Simulation summary

At the r²SCAN+U level, BaPuTi2O6 (space group Pmmm) shows a nearest neighbours (Ti–O) of 1.95 Å, a nearest neighbours (Pu–O) of 2.54 Å and a nearest neighbours (Ba–O) of 2.71 Å.
At the DFT (r2SCAN) level, GdMg2Cu9 (space group P6_3/mmc) shows a nearest neighbours (Cu–Cu) of 2.45 Å, a nearest neighbours (Gd–Cu) of 2.87 Å and a nearest neighbours (Mg–Cu) of 2.87 Å.
According to DFT (r2SCAN), CoNi5Al6 (space group Cmmm) has a nearest neighbours (Co–Al) of 2.47 Å and a nearest neighbours (Ni–Al) of 2.47 Å.
According to r²SCAN+rVV10, Cs2TlCuBr4 (space group Cmcm) has a nearest neighbours (Cu–Br) of 2.45 Å, a nearest neighbours (Tl–Cu) of 3.16 Å and a nearest neighbours (Cs–Br) of 3.42 Å.